1. Ti2O3 in C2/c: r2SCAN+U with independent particles and r2SCAN+U's gap, where absorption reaches 1 per μm (remark: by direct transitions alone, 0.10 eV above the indirect gap) photon energy at α = 1 × 10⁴ cm⁻¹ 0.96 eV
2. cubic ordered Mg0.75Cd0.25Se in P-43m, gap: HSE06, wavelength: 589, thickness: 500: r2SCAN+rVV10 with independent particles and HSE06's gap, where absorption reaches 1 per μm photon energy at α = 1 × 10⁴ cm⁻¹ 3.05 eV
3. Zn4Sn2SeS3Cl8 in Pm: r2SCAN+rVV10 with independent particles and HSE06's gap, where absorption reaches 1 per μm (remark: by direct transitions alone, 0.62 eV above the indirect gap) photon energy at α = 1 × 10⁴ cm⁻¹ 2.73 eV
4. tetragonal KGaSe2 in I-4m2: r2SCAN with independent particles and HSE06's gap, where absorption reaches 1 per μm (remark: by direct transitions alone, 0.39 eV above the indirect gap) photon energy at α = 1 × 10⁴ cm⁻¹ 2.50 eV